First-principles data

| Crystal | Symmetry | System | Method | Remark | Result |
|---|---|---|---|---|---|
| CdHgS₂ | Pmn2₁, #31 | Fe_Cd | r2SCAN+rVV10 with HSE06 band edges | - | ZPL for capture of a valence-band hole (initial charge state 0) 0.93 eV; structural relaxation energy after a defect of charge 0 captures a hole 0.23 eV; mean phonon energy of the q → q + 1 hole-capture transition with q = 0 30 meV; S (Huang–Rhys, lower bound) for h⁺ capture at q = 0 7.6; classical hole capture barrier (q = 0) 0.54 eV; peak emission energy Eem for hole capture at charge 0 (if radiative) 0.70 eV |
| normal spinel Mg2TiO4 | Fd-3m | Al on Ti's site | r2SCAN with HSE06 band edges | further charges may be stable | ZPL energy for electron capture by the 0 charge state 4.43 eV; structural relaxation energy after a defect of charge 0 captures an electron 1.33 eV; average vibrational quantum for electron capture by a centre of charge 0 63 meV; lower limit on the Huang–Rhys factor for electron capture by a center of charge 0 21.2; classical barrier for nonradiative electron capture in the 0 charge state 1.81 eV; vertical emission energy for radiative electron capture by the 0 state 3.10 eV |
| Li3Zn2SbO6 | C2/m | O vacancy, site 4i at 0.26 0 0.73 | r2SCAN with HSE06 band edges | further charges may be stable | ZPL energy for electron capture by the +2 charge state 2.30 eV; structural relaxation energy after a defect of charge +2 captures an electron 1.52 eV; average vibrational quantum for electron capture by a centre of charge +2 48 meV; lower limit on the Huang–Rhys factor for electron capture by a center of charge +2 31.5; classical barrier for nonradiative electron capture in the +2 charge state 0.10 eV; vertical emission energy for radiative electron capture by the +2 state 0.77 eV |
| rhombohedral perovskite lanthanum aluminum oxide | - | N_O | hybrid DFT (HSE06) | further charges may be stable | ZPL energy for electron capture by the 0 charge state 3.47 eV; structural relaxation energy after a defect of charge 0 captures an electron 1.06 eV; average vibrational quantum for electron capture by a centre of charge 0 63 meV; lower limit on the Huang–Rhys factor for electron capture by a center of charge 0 16.7; classical barrier for nonradiative electron capture in the 0 charge state 1.38 eV; vertical emission energy for radiative electron capture by the 0 state 2.41 eV |
| burpalite (CaF₂Na₂O₇Si₂Zr) | - | Vac_Si, site 4e at 0.35 0.62 0.83 | r2SCAN with HSE06 band edges | further charges may be stable | ZPL energy for electron capture by the -3 charge state 3.44 eV; structural relaxation energy after a defect of charge -3 captures an electron 1.50 eV; average vibrational quantum for electron capture by a centre of charge -3 69 meV; lower limit on the Huang–Rhys factor for electron capture by a center of charge -3 21.8; classical barrier for nonradiative electron capture in the -3 charge state 0.62 eV; vertical emission energy for radiative electron capture by the -3 state 1.94 eV |
| Ba₄N₄Ti | P1̄, #2 | Baᵢ | r2SCAN with HSE06 band edges | further charges may be stable | ZPL for capture of a valence-band hole (initial charge state +1) 0.99 eV; structural relaxation energy after a defect of charge +1 captures a hole 0.40 eV; mean phonon energy of the q → q + 1 hole-capture transition with q = +1 33 meV; S (Huang–Rhys, lower bound) for h⁺ capture at q = +1 12.2; peak emission energy Eem for hole capture at charge +1 (if radiative) 0.59 eV |
| CsHoCdTe3 | Cmcm | Te vacancy, site 8f at 0 0.38 0.54 | r2SCAN+rVV10 with HSE06 band edges | further charges may be stable | ZPL energy for electron capture by the +1 charge state 1.65 eV; structural relaxation energy after a defect of charge +1 captures an electron 0.63 eV; average vibrational quantum for electron capture by a centre of charge +1 12 meV; lower limit on the Huang–Rhys factor for electron capture by a center of charge +1 53.1; classical barrier for nonradiative electron capture in the +1 charge state 0.42 eV; vertical emission energy for radiative electron capture by the +1 state 1.02 eV |
| GaK₆Na₃Sb₄ | P6₃/mmc, #194 | Hᵢ | r2SCAN+rVV10 with HSE06 band edges | - | ZPL energy for electron capture by the 0 charge state 0.98 eV; structural relaxation energy after a defect of charge 0 captures an electron 0.28 eV; average vibrational quantum for electron capture by a centre of charge 0 20 meV; lower limit on the Huang–Rhys factor for electron capture by a center of charge 0 13.8; classical barrier for nonradiative electron capture in the 0 charge state 0.44 eV; vertical emission energy for radiative electron capture by the 0 state 0.70 eV |